DFT results

r2SCAN+rVV10 predicts that Ru(0001) on Si-terminated La2SiO5(010) has an interfacial distance of 2.02 angstrom. r2SCAN+rVV10 gives Pt(111) on corundum-structured In2O3(11−20) an interfacial distance of 1.94 angstrom. r2SCAN+rVV10 gives Mo(110) on NaF(001) (rock salt structure) an interfacial distance of 2.47 angstrom. r2SCAN+rVV10 predicts that CuZn(110) on ZrO2(101) (tetragonal zirconia structure) has an interfacial distance of 2.27 angstrom. r2SCAN+rVV10 predicts that W(110) on polar orthorhombic hafnia-structured HfO2(210) has an interfacial distance of 1.43 angstrom. r2SCAN+rVV10 gives 1L BiOBr in contact with NbN(100) an interlayer distance of 2.948 angstrom, a contact work function of 3.176 eV and a vacuum level shift on adding the 2D layer of 0.942 eV. r2SCAN+rVV10 gives CuPd(110) on Pb-terminated PbTiO3(100) an interfacial distance of 2.32 angstrom. r2SCAN+rVV10 gives CuZn(110) on Al-terminated LiAlO2(101) an interfacial distance of 1.69 angstrom. r2SCAN+rVV10 gives W(110) on La2SiO5(−101) an interfacial distance of 1.82 angstrom. r2SCAN+rVV10 gives Ir(111) on LaInO3(100) an interfacial distance of 2.04 angstrom. r2SCAN+rVV10 predicts that RuAl(110) on NaCl(110) (rock salt structure) has an interfacial distance of 2.69 angstrom. r2SCAN+rVV10 predicts that Cu(001) on CdF2(111) has an interfacial distance of 1.98 angstrom. r2SCAN+rVV10 predicts that Zn(0001) on Zr-terminated SrZrO3(101) has an interfacial distance of 2.55 angstrom. r2SCAN+rVV10 predicts that Mo(110) on SnO2-ended BaSnO3(001) (cubic perovskite structure) has an interfacial distance of 1.27 angstrom. r2SCAN+rVV10 gives CuAu(101) on Ta2O5(111) (B-type pentoxide structure) an interfacial distance of 1.93 angstrom. r2SCAN+rVV10 gives Au(001) on NaCl(110) an interfacial distance of 2.80 angstrom. r2SCAN+rVV10 predicts that RuAl(110) on Ta-ended TaN(10−12) (tungsten carbide structure) has an interfacial distance of 2.01 angstrom. r2SCAN+rVV10 predicts that Ag(111) on NaF(001) has an interfacial distance of 3.03 angstrom. r2SCAN+rVV10 predicts that Pt(111) on Zr-terminated CaZrO3(010) has an interfacial distance of 2.12 angstrom. r2SCAN+rVV10 gives Al(111) on BeAl2O4(100) (olivine structure) an interfacial distance of 2.02 angstrom. r2SCAN+rVV10 predicts that Pt(001) on ThO2(111) has an interfacial distance of 2.03 angstrom. r2SCAN+rVV10 gives Al(111) on Li-terminated LiAlO2(101) an interfacial distance of 2.00 angstrom. r2SCAN+rVV10 gives Cd(0001) on Na2O(111) an interfacial distance of 2.75 angstrom. r2SCAN+rVV10 predicts that Sn(100) on α-silicon nitride-structured Si3N4(10−10) has an interfacial distance of 2.40 angstrom. r2SCAN+rVV10 predicts that Co(0001) on PbF2(111) (fluorite structure) has an interfacial distance of 2.15 angstrom. r2SCAN+rVV10 gives CuAu(101) on LaAlO3(11−20) an interfacial distance of 2.15 angstrom. r2SCAN+rVV10 predicts that Tl(0001) on baddeleyite-structured HfO2(−111) has an interfacial distance of 2.25 angstrom.